Computed values

According to r²SCAN, rhombohedral Ti2PdCu2Zn2 [R-3m, #166] has a total magnetic moment of 0.00 μB per formula unit.
According to r2SCAN+rVV10, Ba4CaO5 [R-3m] has a total magnetic moment of 0.00 μB per formula unit.
According to HISS, orthorhombic Ti2CrCN2 [Immm, #71] (remark: another spin order may be lower) has a total magnetic moment of 2.50 μB per formula unit.
According to r²SCAN, UCu4Al8 [I4/mmm] has a total magnetic moment of 0.00 μB per formula unit.